Simulation summary

TiV₃O₈ [Cc] by r2SCAN+U → energy separation between the spin-up and spin-down valence band maxima 2.20 eV, opposite-spin conduction band edge above the CBM 0.84 eV